[HSE06 hybrid DFT] potassium calcium zinc fluoride (K₂CaZnF₆) (Fm3̄m): unit-cell volume (40 atoms) = 615.9 Å³
[r2SCAN meta-GGA] BeGeF₄ (P2₁/m): unit-cell volume (Z = 2) = 161.5 Å³
[r2SCAN+SOC] Mg3PbH2 (Cmcm): unit-cell volume = 382.7 Å³, number of formula units Z = 4, volume per atom = 15.95 Å³
[DFT (PBEsol)] C15b Laves phase MgSnCu₄: unit-cell volume = 338.0 Å³, number of formula units Z = 4, volume per atom = 14.08 Å³
[SevenNet-l3i5+D3(BJ) (machine-learned potential)] Cd2Al2Se5 (P-3m1): unit-cell volume (Z = 1) = 219.1 Å³
[r2SCAN meta-GGA] SiPb (I4̄m2): unit-cell volume = 96.80 Å³, number of formula units Z = 2, volume per atom = 24.20 Å³
[DFT-LDA] Pb2TcO4 (I4/mmm): unit-cell volume = 188.8 Å³, number of atoms in the cell = 14
[BLYP] BaSrBiCl (P4/mmm): unit-cell volume (Z = 1) = 165.4 Å³, volume per atom = 41.34 Å³
[DFT (PBEsol)] LaZnIn intermetallic (P6₃mc): unit-cell volume = 148.4 Å³, number of formula units Z = 2, volume per atom = 24.73 Å³
[r2SCAN meta-GGA] Sc₃RhCo₂ intermetallic (I4/mmm): unit-cell volume (Z = 4) = 383.8 Å³
[r2SCAN meta-GGA] Ta₆CAs₅ (Amm2): unit-cell volume (Z = 2) = 414.6 Å³
[r2SCAN meta-GGA] Sc₃Tl intermetallic (Pm3̄m): unit-cell volume (Z = 1) = 92.32 Å³
[r2SCAN meta-GGA] HfIr2Pd (P4/mmm): unit-cell volume (Z = 1) = 61.72 Å³
[BLYP] Rb₄Ge(P₂Se₆)₂ (Pca2₁) (remark: it relaxed far from the starting structure): unit-cell volume (Z = 4) = 3208 Å³
[DFT (PBE)] TaW₃ intermetallic (R3̄m): unit-cell volume (hexagonal axes, Z = 3) = 198.4 Å³
[r2SCAN meta-GGA] ordered In₀.₇₅Ga₀.₂₅As₀.₅Sb₀.₃₇₅P₀.₁₂₅ (Fmm2): unit-cell volume (64 atoms) = 1856 Å³
[r2SCAN meta-GGA] calcium ruthenium silicide (CaRu₂Si) (Pnma): unit-cell volume (Z = 4) = 263.5 Å³
[DFT (PBEsol)] HfZrCN (Pmm2): unit-cell volume (Z = 2) = 96.23 Å³
[r2SCAN meta-GGA] Ti4Cu8Al3Sb (Pm-3m): unit-cell volume = 221.3 Å³, number of atoms in the cell = 16, volume per atom = 13.83 Å³
[HSE06 hybrid DFT] CuAl2-type Fe₂B: unit-cell volume = 114.3 Å³, number of formula units Z = 4, volume per atom = 9.523 Å³
[DFT (PBEsol)] rubidium lithium zirconium sulfide (Rb₂Li₂ZrS₄) (C222): unit-cell volume (Z = 2) = 473.9 Å³
[DFT (PBEsol)] Ti3PdAl2 (Cmmm): unit-cell volume (12 atoms) = 184.9 Å³
[optB88-vdW] W₆PtAg intermetallic (Pm3̄): unit-cell volume (Z = 1) = 128.0 Å³
[HSE06 hybrid DFT] Mn2Hg2SeTe3 (P3m1) (remark: not the ground state): unit-cell volume (8 atoms) = 261.3 Å³, volume per atom = 32.66 Å³